DFT results

crystal & space group & case & theory & remark & result \\
\hline
cubic FeO6Sr2Ta & Fm-3m & neutral O vacancy, 30-atom cell & r²SCAN+rVV10 & not the ground state; doubtful: the run may have ended in a false, metastable or unconverged electronic or spin state & maximum local spin moment 3.860 μB \\
hexagonal GaZr2 & P6_3/mmc & - & r²SCAN+D3(BJ) & - & DOS within ~0.2 eV of E_F 0.871 states/eV per atom; isotropically averaged Drude plasma energy 4.197 eV; in-plane Drude plasma frequency 3.373 eV; bare c-axis plasma frequency ω_p,c 5.485 eV; ⟨ρλ⟩ (orientational average) 11.41 10⁻¹⁶ Ω m²; basal-plane resistivity scaling figure of merit (ρ_0λ) 16.92 10⁻¹⁶ Ω m² \\
Bi(HSeO3)(SeO3) & Cc & interstitial H & r²SCAN+rVV10 with HSE06 band edges & - & zero-phonon line energy E_ZPL for capture of a hole by the defect with charge -1 2.62 eV; reorganization energy for hole capture by the q = -1 defect 0.99 eV; average vibrational quantum for hole capture by a center of charge -1 68 meV; classical nonradiative hole-trapping barrier (defect charge -1 before capture) 0.67 eV; emission peak energy for radiative hole capture in charge state -1 1.63 eV; emission FWHM at 300 K for hole capture in charge state -1 0.66 eV \\
rhombohedral F3MoNa3O3 & R3 & - & r²SCAN & - & energy above the convex hull 0.0 meV atom⁻¹; energy of cohesion 4.64 eV atom⁻¹; calculated density 3.42 g/cm³ \\
ScCoAsO & P4/nmm & - & r²SCAN & the magnetic order is undecided & highest magnetic moment on any atom 0.43 μB; magnetization 0.08 T; absolute spin polarisation at the Fermi level 40 %; lowest energy among non-FM spin configurations, referenced to FM 0.0 meV per magnetic atom \\
wurtzite ClLi & - & (10-10) surface & r²SCAN+rVV10 & - & valence band maximum below the vacuum level 7.76 eV \\
tetragonal AcBrO & P4/nmm & positive charge carriers (holes) & HSE06 + SOC & - & Seebeck coefficient at 300 K and a carrier concentration of 1e+18 cm⁻³ 486 uV/K; Seebeck coefficient at 300 K and a carrier concentration of 1e+19 cm⁻³ 295 uV/K; Seebeck coefficient at 300 K and a carrier concentration of 1e+20 cm⁻³ 146 uV/K; Seebeck coefficient at 300 K and a carrier concentration of 1e+21 cm⁻³ 83 uV/K \\
AuCu3-type Ge3U & - & - & r²SCAN & - & U-site μ_spin magnitude (incl. SOC) 1.54 μB \\
orthorhombic Al6MnRu5 & Cmmm & - & r²SCAN & - & number of electrons in occupied 3d states per Mn atom 5.6; manganese 3d band centre (filled states only, Fermi level at zero) -2.95 eV; number of electrons in occupied 4d states per Ru atom 7.7; ruthenium 4d band centre (filled states only, Fermi level at zero) -2.17 eV; number of electrons in occupied 3p states per Al atom 2.0; aluminum 3p band centre (filled states only, Fermi level at zero) -3.77 eV \\
monoclinic Cs2Se6UY2 & C2/m & - & HSE06 & - & calculated direct gap E_g^dir 2.72 eV \\
tetragonal As3GeLa2Pt4 & P-4m2 & - & r²SCAN & - & optical dielectric constant (real part, 633 nm) 5.0; absorptive part ε_2 of the complex permittivity for 633 nm light 16 \\
amorphous Si12Ge8Te80 & - & - & r²SCAN+rVV10 & a learned potential made the glass & c_v (harmonic, 500 K) 0.220 J g⁻¹ K⁻¹; c_v (harmonic, 600 K) 0.222 J g⁻¹ K⁻¹ \\